Calculations on hole carriers in CuMgInTe3 (copper magnesium indium telluride) (space group Cm) with HSE06+SOC yield a thermoelectric power at 600 K and a carrier density of 1e+18 cm⁻³ of 558 uV/K, a thermoelectric power at 600 K and a carrier density of 1e+19 cm⁻³ of 364 uV/K, a thermoelectric power at 600 K and a carrier density of 1e+20 cm⁻³ of 194 uV/K and a thermoelectric power at 600 K and a carrier density of 1e+21 cm⁻³ of 66 uV/K.